[r2SCAN] CuMn2NaAs2 [Amm2]: net moment = 0.00 μB/formula unit
[PBEsol] Sn3VS5Se3 [Cm] (remark: another spin order may be lower): net moment = 0.96 μB/formula unit
[r2SCAN] Os2CsAs2 [I4/mmm]: net moment = 0.00 μB/formula unit
[r2SCAN] Ga3Os [P42/mnm]: net moment = 0.00 μB/formula unit
[HSE06] lithium metagallate (LiGaO2) [I41/amd]: net moment = 0.00 μB/formula unit
[r2SCAN+U] Cr2RbF7 [P2/m]: net moment = 0.00 μB/formula unit
[r2SCAN] Rb5Br7 [P2/m]: net moment = 0.00 μB/formula unit
[r2SCAN] HfScO3F [P21/c]: net moment = 0.00 μB/formula unit